DFT results

According to r²SCAN+U, Mn2SiO5 (Pnnm) has a formation energy per atom of -2.41 eV atom⁻¹.